DFT results

Compound, Space group, Theory, Result
Au3Pt, R-3m, r2SCAN meta-GGA, interband ε2 at 3 eV 8.6; interband ε2 at 5 eV 5.5
Ca4ZnGa, P4/mmm, r2SCAN meta-GGA, unscreened plasma energy of the conduction electrons 4.00 eV; smallest eigenvalue of the unscreened plasma frequency tensor 3.81 eV; position of the lowest plasmon resonance 10.52 eV; plasmonic figure of merit −ε′/ε″ at 633 nm 1.3; total solar absorptance of an opaque surface 31 %; luminous transmittance T_lum for a 10 nm thin film 53 %
Ag2Ti, P6/mmm, r2SCAN meta-GGA, formation enthalpy 0.11 eV/atom
usovite-type Ba2CaCuF14V2, -, r²SCAN+U, second-order elastic constant C44 29.7 GPa; second-order elastic constant C55 24.3 GPa; second-order elastic constant C66 32.6 GPa; second-order elastic constant C15 -1.8 GPa; second-order elastic constant C25 -3.4 GPa; second-order elastic constant C35 1.5 GPa